* tetragonal Pt2Si (space group I4/mmm): r2SCAN meta-GGA absorption of a small sphere in water (400 to 700 nm) 20 μm²/μm³, absorption of a small sphere in water (700 to 1350 nm) 4.4 μm²/μm³